Formula; Space group; Functional; Unit cell volume [Å³]; Number of formula units Z; Volume per atom [Å³]
trigonal Pb2SnSe3; P-3m1; DFT-PBE; 175.9; 1; 29.31